Simulation summary

DFT (r2SCAN) predicts that Ag3 Mn3 S8 Ti1 (R-3m) has an intraband plasma frequency of 1.94 eV, a root-mean-square Fermi velocity of 3.43 ×10⁵ m/s, a ρλ of 51.0 ×10⁻¹⁶ Ω m², a ħω_p,min of 1.65 eV, a largest intraband plasma frequency of 2.07 eV and a product of resistivity and electron mean free path along the most favourable axis of 46.1 ×10⁻¹⁶ Ω m².

DFT (r2SCAN) predicts that Ir1 Mg3 Y3 Zn2 (P-62m) has an intraband plasma frequency of 3.61 eV, a root-mean-square Fermi velocity of 3.37 ×10⁵ m/s, a ρλ of 13.7 ×10⁻¹⁶ Ω m², a ħω_p,min of 3.06 eV, a largest intraband plasma frequency of 4.50 eV and a product of resistivity and electron mean free path along the most favourable axis of 8.76 ×10⁻¹⁶ Ω m².